{"compound": "LaSi2", "space_group": "P6/mmm", "method": "r2SCAN-L", "E_f [eV per atom]": -0.62, "experimental value": "LaSi2 (I41/amd): formation enthalpy -183 kJ/mol (298 K)"}
{"compound": "ZrTiZn10", "space_group": "C2/m", "method": "HSE06", "E_f [eV per atom]": -0.13}
{"compound": "alpha-cobalt iodide", "method": "PBE", "E_f [eV per atom]": -0.01, "experimental value": "formation enthalpy -21 kcal/mol (CdI2 type, 298 K)"}
{"compound": "TiMn5Co6", "space_group": "Immm, no. 71", "method": "r2SCAN", "E_f [eV per atom]": -0.22}
{"compound": "CsLuAgTe3", "space_group": "Cmcm, no. 63", "method": "r2SCAN+rVV10", "E_f [eV per atom]": -1.04}
{"compound": "Ir5Co", "space_group": "P4/mmm", "method": "PET-OMat-S (machine-learned potential)", "E_f [eV per atom]": 0.02}
{"compound": "La2Pd4CuGa3", "space_group": "P-4m2, no. 115", "method": "r2SCAN", "E_f [eV per atom]": -0.77}
{"compound": "Y3Ni2Au", "space_group": "P4/mmm, no. 123", "method": "r2SCAN", "E_f [eV per atom]": -0.50}
{"compound": "zinc silicate", "space_group": "R-3, no. 148", "method": "BEEF-vdW, with its ensemble's spread", "E_f [eV per atom]": -2.06, "experimental value": "formation enthalpy -1636.5 kJ/mol (willemite, 298 K)"}
{"compound": "Na4NdPu3S8", "space_group": "R-3m, no. 166", "method": "r2SCAN", "E_f [eV per atom]": -1.98}
{"compound": "Nb2TiTa2C5", "space_group": "R3m, no. 160", "method": "r2SCAN", "E_f [eV per atom]": -0.80}
{"compound": "BeTe", "space_group": "F-43m", "method": "PBEsol", "E_f [eV per atom]": -0.36}
{"compound": "yttrium monocarbide", "space_group": "Fm-3m, no. 225", "method": "RPA@r2SCAN", "E_f [eV per atom]": -0.18}
{"compound": "La4ScAg", "space_group": "P4/mmm, no. 123", "method": "r2SCAN", "E_f [eV per atom]": -0.06}
{"compound": "InGa4AsSb4", "space_group": "Imm2", "method": "PBEsol", "E_f [eV per atom]": -0.13}
{"compound": "ordered Hf0.75Ti0.25Sn2", "space_group": "P422, no. 89", "method": "PET-OMat-S (machine-learned potential)", "E_f [eV per atom]": -0.18}
{"compound": "Tl2Zr6N5", "space_group": "R-3m, no. 166", "method": "r2SCAN", "E_f [eV per atom]": -1.44}
{"compound": "SrCuSb", "space_group": "P63/mmc", "method": "PET-OMat-S (machine-learned potential)", "E_f [eV per atom]": -0.69}
{"compound": "FePt2Ga", "space_group": "I4/mmm, no. 139", "method": "WC", "E_f [eV per atom]": -0.39}
{"compound": "Fe2InB2", "space_group": "Cmmm, no. 65", "method": "PET-OMat-S (machine-learned potential)", "E_f [eV per atom]": -0.10}
{"compound": "GaAu2Sb", "space_group": "R-3m, no. 166", "method": "HSE06", "remark": "doubtful: it includes the strain energy of another functional's geometry", "E_f [eV per atom]": -0.03}
{"compound": "ordered Ba0.25Sr0.75Po", "space_group": "Pm-3m, no. 221", "method": "HSE06", "E_f [eV per atom]": -1.73}